First-principles data

| crystal | symmetry | functional | remark | result |
|---|---|---|---|---|
| Ag3VTe4 | P-43m | DFT (r2SCAN) | - | cell volume V (Z = 1) 263.2 Å³ |
| Y4GeSbSe2 | P2/m | r2SCAN+rVV10 | - | cell volume V 206.0 Å³; number of atoms in the cell 8 |
| hexagonal MnB₂ | P6/mmm, no. 191 | DFT (r2SCAN) | not the ground state; doubtful | cell volume V 23.97 Å³; number of atoms in the cell 3; volume per atom 7.989 Å³ |
| orthorhombic Ni₂GeSe₄ | Pnma, no. 62 | DFT (r2SCAN) | - | cell volume V (Z = 4) 569.2 Å³ |
| triclinic La₆SnO₁₂ | P1̄, no. 2 | DFT (r2SCAN) | - | cell volume V (Z = 1) 309.9 Å³ |
| GeSi6C | P3m1 | r2SCAN+SOC | - | cell volume V 143.8 Å³; number of formula units Z 1 |
| tetragonal BaMn₂Sn₂ | I4/mmm, no. 139 | MACE-MPA-0 (machine-learned potential) | - | cell volume V 263.4 Å³; number of atoms in the cell 10 |
| GaAlO3 | Cmcm | SevenNet-0 (machine-learned potential) | - | cell volume V (Z = 4) 180.9 Å³; volume per atom 9.044 Å³ |